First-principles data

compound  symmetry  case  method  surface ionisation energy (DD-RSH-CAM) [eV]  surface EA (DD-RSH-CAM) [eV]
Ga2Ca3O6  I4/mmm, no. 139  (001) surface plane  DD-RSH-CAM, as a correction to r2SCAN  6.52  1.74